{"formula": "La3Zn2Al", "sg": "P-3m1", "xc": "r2SCAN", "elastic constant (C11) [GPa]": 92.0, "elastic constant (C12) [GPa]": 30.6, "elastic constant (C13) [GPa]": 22.7, "elastic constant (C33) [GPa]": 98.7, "elastic constant (C44) [GPa]": 22.6, "elastic constant (C14) [GPa]": -10.3}
{"formula": "Ca3RhIn3Sn2", "sg": "P-62m", "xc": "r2SCAN", "elastic constant (C11) [GPa]": 93.2, "elastic constant (C12) [GPa]": 40.1, "elastic constant (C13) [GPa]": 40.3, "elastic constant (C33) [GPa]": 86.1, "elastic constant (C44) [GPa]": 43.1}
{"formula": "GdCu2O4", "sg": "I41/a", "xc": "r2SCAN", "elastic constant (C11) [GPa]": 244, "elastic constant (C12) [GPa]": 108, "elastic constant (C13) [GPa]": 121, "elastic constant (C33) [GPa]": 396, "elastic constant (C44) [GPa]": 65.8, "elastic constant (C66) [GPa]": 51.5}
{"formula": "YNiSi2", "sg": "Cmcm", "xc": "r2SCAN", "elastic constant (C44) [GPa]": 92.5, "elastic constant (C55) [GPa]": 73.4, "elastic constant (C66) [GPa]": 82.7}
{"formula": "C26H20O4", "sg": "P-1", "xc": "r2SCAN+rVV10", "elastic constant (C44) [GPa]": 5.5, "elastic constant (C55) [GPa]": 7.9, "elastic constant (C66) [GPa]": 7.4, "elastic constant (C14) [GPa]": -0.1, "elastic constant (C15) [GPa]": -1.3, "elastic constant (C16) [GPa]": 1.5}
{"formula": "Pr2O2Te", "sg": "I4/mmm", "xc": "r2SCAN", "elastic constant (C11) [GPa]": 167, "elastic constant (C12) [GPa]": 41.6, "elastic constant (C13) [GPa]": 40.7, "elastic constant (C33) [GPa]": 115, "elastic constant (C44) [GPa]": 21.8, "elastic constant (C66) [GPa]": 52.6}
{"formula": "SrZnNi(PO4)2", "sg": "P-1", "xc": "r2SCAN+U", "elastic constant (C24) [GPa]": -7.1, "elastic constant (C25) [GPa]": 8.2, "elastic constant (C26) [GPa]": 8.7, "elastic constant (C34) [GPa]": 3.1, "elastic constant (C35) [GPa]": 7.2, "elastic constant (C36) [GPa]": 2.4}
{"formula": "Ca2Zn4Ga3Sn", "sg": "P-4m2", "xc": "r2SCAN", "elastic constant (C11) [GPa]": 104, "elastic constant (C12) [GPa]": 28.9, "elastic constant (C13) [GPa]": 48.0, "elastic constant (C33) [GPa]": 108, "elastic constant (C44) [GPa]": 28.1, "elastic constant (C66) [GPa]": 33.5}
{"formula": "MnZn5", "sg": "Cmmm", "xc": "r2SCAN", "elastic constant (C44) [GPa]": 50.8, "elastic constant (C55) [GPa]": 52.1, "elastic constant (C66) [GPa]": 50.1}
{"formula": "Y6SbAs2Te3", "sg": "C2/m", "xc": "r2SCAN+rVV10", "elastic constant (C46) [GPa]": -10.0}
{"formula": "Ho2Be2SiO7", "sg": "P-421m", "xc": "r2SCAN", "elastic constant (C11) [GPa]": 330, "elastic constant (C12) [GPa]": 129, "elastic constant (C13) [GPa]": 95.7, "elastic constant (C33) [GPa]": 308, "elastic constant (C44) [GPa]": 85.1, "elastic constant (C66) [GPa]": 116}
{"formula": "LaZrF7", "sg": "P21", "xc": "r2SCAN", "elastic constant (C11) [GPa]": 76.2, "elastic constant (C12) [GPa]": 46.7, "elastic constant (C13) [GPa]": 24.6, "elastic constant (C22) [GPa]": 49.9, "elastic constant (C23) [GPa]": 15.3, "elastic constant (C33) [GPa]": 109}
{"formula": "Zn3(BO3)2", "sg": "P-1", "xc": "r2SCAN", "elastic constant (C11) [GPa]": 90.1, "elastic constant (C12) [GPa]": 74.1, "elastic constant (C13) [GPa]": 65.0, "elastic constant (C22) [GPa]": 159, "elastic constant (C23) [GPa]": 96.9, "elastic constant (C33) [GPa]": 210}
{"formula": "TbCoSn", "sg": "Pnma", "xc": "r2SCAN", "elastic constant (C11) [GPa]": 130, "elastic constant (C12) [GPa]": 43.7, "elastic constant (C13) [GPa]": 54.0, "elastic constant (C22) [GPa]": 168, "elastic constant (C23) [GPa]": 53.4, "elastic constant (C33) [GPa]": 103}
{"formula": "Sr2ScHfAs4", "sg": "P2/m", "xc": "r2SCAN+rVV10", "elastic constant (C11) [GPa]": 116, "elastic constant (C12) [GPa]": 36.9, "elastic constant (C13) [GPa]": 52.8, "elastic constant (C22) [GPa]": 117, "elastic constant (C23) [GPa]": 52.8, "elastic constant (C33) [GPa]": 114}
{"formula": "Fe21O23", "sg": "P1", "xc": "r2SCAN+U", "elastic constant (C11) [GPa]": 244, "elastic constant (C12) [GPa]": 112, "elastic constant (C13) [GPa]": 118, "elastic constant (C22) [GPa]": 248, "elastic constant (C23) [GPa]": 125, "elastic constant (C33) [GPa]": 251}
{"formula": "Ti5NbPd4", "sg": "P4/mmm", "xc": "r2SCAN", "elastic constant (C11) [GPa]": 176, "elastic constant (C12) [GPa]": 163, "elastic constant (C13) [GPa]": 104, "elastic constant (C33) [GPa]": 252, "elastic constant (C44) [GPa]": 41.3, "elastic constant (C66) [GPa]": 70.0}
{"formula": "SrPd2Al5", "sg": "Immm", "xc": "r2SCAN", "elastic constant (C44) [GPa]": 44.3, "elastic constant (C55) [GPa]": 47.8, "elastic constant (C66) [GPa]": 61.2}
{"formula": "SrBiO2(NO3)", "sg": "Cm", "xc": "r2SCAN", "elastic constant (C11) [GPa]": 116, "elastic constant (C12) [GPa]": 26.5, "elastic constant (C13) [GPa]": 23.0, "elastic constant (C22) [GPa]": 62.0, "elastic constant (C23) [GPa]": 33.7, "elastic constant (C33) [GPa]": 99.6}
{"formula": "WCl4", "sg": "P-1", "xc": "r2SCAN+U+rVV10", "elastic constant (C11) [GPa]": 30.0, "elastic constant (C12) [GPa]": 12.0, "elastic constant (C13) [GPa]": 11.1, "elastic constant (C22) [GPa]": 45.2, "elastic constant (C23) [GPa]": 11.7, "elastic constant (C33) [GPa]": 27.7}
{"formula": "ZnBe2Se3", "sg": "Cc", "xc": "r2SCAN", "elastic constant (C11) [GPa]": 144, "elastic constant (C12) [GPa]": 44.9, "elastic constant (C13) [GPa]": 34.9, "elastic constant (C22) [GPa]": 145, "elastic constant (C23) [GPa]": 35.2, "elastic constant (C33) [GPa]": 150}
{"formula": "Sr2CrO4Cl", "sg": "Pbcm", "xc": "r2SCAN+U", "elastic constant (C11) [GPa]": 110, "elastic constant (C12) [GPa]": 29.8, "elastic constant (C13) [GPa]": 13.5, "elastic constant (C22) [GPa]": 116, "elastic constant (C23) [GPa]": 34.0, "elastic constant (C33) [GPa]": 109}
{"formula": "La4ON3", "sg": "Cmmm", "xc": "r2SCAN", "elastic constant (C44) [GPa]": 67.5, "elastic constant (C55) [GPa]": 75.0, "elastic constant (C66) [GPa]": 66.9}
{"formula": "YRuB2", "sg": "Pnma", "xc": "r2SCAN", "elastic constant (C44) [GPa]": 137, "elastic constant (C55) [GPa]": 123, "elastic constant (C66) [GPa]": 92.7}